First-principles data

| formula | space group | theory | net magnetic moment μ [μ_B/atom] |
|---|---|---|---|
| CuSb2Xe4F20 | I-4 | r2SCAN+U+rVV10 | 0.0 |
| Ru18Mn2Ti9B8 | P4/mbm | r2SCAN | 0.0 |